According to r2SCAN, niobium rhodium silicide (Nb2RhSi2) (C2/m) has an energy of formation of -0.8 eV per atom.
According to rev-vdW-DF2, CF5NS2 (P-1) (-1% biaxial strain parallel to (100)) has an energy relative to the unstrained cell of 0.213 meV/atom and a mean in-plane stress, positive in tension of -0.164 GPa.
At the r2SCAN level, sodium substituting for titanium in B11 TiAu (P4/nmm) (12.5% Na doping) shows a lattice constant a of 3.388 Å, a lattice constant c of 6.003 Å, a mean distance from the doped site to its 14 nearest neighbours of 3.038 Å and a change in volume per atom of 2.342 %.
According to r2SCAN, lead copper plutonium sulfide (Pb2CuPuS5) (Cmc21) has a net moment of 0.0 μB per atom.